Calculated properties

At the DFT (r2SCAN) level, SrCaTa$_3$NbSi$_8$O$_{28}$ (No. 1) shows a magnetic moment per formula unit of 0.00 μB.
According to DFT-PBE, α-Na$_2$Ti$_3$Cl$_8$ has a magnetic moment per formula unit of 0.00 μB.
At the DFT (r2SCAN) level, TiReTc (No. 164) shows a magnetic moment per formula unit of 0.00 μB.
At the r2SCAN+rVV10 level, ZrGe$_3$Se$_3$S$_2$ (No. 156) shows a magnetic moment per formula unit of 0.00 μB.